DFT results

With r²SCAN, we obtain for the (001) surface of YbTe [Fm-3m] (6.2 Å film) a slab thickness between the outermost nuclei of 3.464 Å.